Co4CuAgAl4 [Pm] by HISS (remark: doubtful: the cell isn't fully relaxed) -> unit cell volume 137.6 Å³, number of formula units Z 1, volume per atom 13.76 Å³
RhSiP [Pmn21] by r²SCAN -> unit cell volume 89.82 Å³, number of formula units Z 2
Bi3Sb5 [R3m] by PBEsol -> unit cell volume (hexagonal axes) 763.5 Å³, number of atoms in the cell 24
NaLi2F3 [P2/m] by PET-MAD-S 1.6 (machine-learned potential) -> unit cell volume (Z = 2) 115.1 Å³, volume per atom 9.593 Å³
Ti3Pt3Ge2Si [C2221] by PET-MAD-S 1.6+D3(BJ) (machine-learned potential) -> unit cell volume 613.2 Å³, number of atoms in the cell 36, volume per atom 17.03 Å³
RaCdTlH [P4/nmm] by rev-vdW-DF2 -> unit cell volume (Z = 2) 217.6 Å³, volume per atom 27.20 Å³
LaHfAs2 [R-3m] by MACE-MPA-0 (machine-learned potential) -> unit cell volume (hexagonal axes) 287.0 Å³, number of formula units Z 3
Ca2CrO4 [Pbca] by r2SCAN+U -> unit cell volume 329.3 Å³, number of atoms in the cell 28, volume per atom 11.76 Å³
In2Ga3N4Sb [R3m] by PBEsol -> unit cell volume (hexagonal axes, Z = 3) 478.9 Å³
Pb4V2O4(Se2O5)(SeO3)4 [Fdd2] by PBE+D3 (remark: D3 may have made this false) -> unit cell volume 4092 Å³, number of atoms in the cell 264
MoCrP [Pnma] by r²SCAN -> unit cell volume (Z = 4) 155.5 Å³
Sr32RhSn15 [Im-3m] by r²SCAN -> unit cell volume 4040 Å³, number of atoms in the cell 96
Pb5S2SeTe2 [Imm2] by SevenNet-0 (machine-learned potential) -> unit cell volume 619.6 Å³, number of atoms in the cell 20
SrAl2TiO6 [R32] by rigid-ion Morse (force field) -> unit cell volume (hexagonal axes) 317.0 Å³, number of formula units Z 3, volume per atom 10.57 Å³
Al4P2BiSb [P-4m2] by HISS -> unit cell volume (Z = 1) 198.5 Å³
TaNb2N3 [Imm2] by PBEsol -> unit cell volume (Z = 4) 255.7 Å³, volume per atom 10.65 Å³